K3Cu2Br2Cl5 in #139
functional: r²SCAN+rVV10
volume of the unit cell (24 atoms): 583.0 Å³

ZnNiSb2O5 in #2
functional: r²SCAN+U+rVV10
volume of the unit cell: 277.4 Å³
number of formula units Z: 2
volume per atom: 15.41 Å³

Na2O in Pn-3m
functional: PET-OMAD-S+D3(BJ) (machine-learned potential)
volume of the unit cell (6 atoms): 120.5 Å³
volume per atom: 20.09 Å³

HfNb2RuN4 in #156
functional: HSE12+SOC
volume of the unit cell (Z = 1): 86.11 Å³